Within r2SCAN+rVV10, Ti₄KSe₈ (R3̄m, rhombohedral) is found to have a cell volume (hexagonal axes, 39 atoms) of 1063 Å³.

NbHf₃N₄ (Cmmm, orthorhombic) was studied in DFT-PBEsol, where its cell volume V equals 179.1 Å³ and its number of formula units Z equals 2.

Al4BP5 (R3m) was studied in DFT (r2SCAN), where its unit cell volume (hexagonal axes, Z = 3) equals 565.8 Å³.

Within r2SCAN+U, CoSrLi₂O₄ (I4̄2m, tetragonal) is found to have a volume of the unit cell of 188.0 Å³ and a number of formula units Z of 2.